Calculated properties

Within DFT (r2SCAN), AgCu$_2$PS$_4$ (I-42m) is found to have a max. EO coefficient r$_{ij}$ of 2.54 pm/V, a max. electro-optic FOM (n³r) of 57.6 pm/V and a highest n³r normalized by the relative permittivity in the field direction of 5.77 pm/V.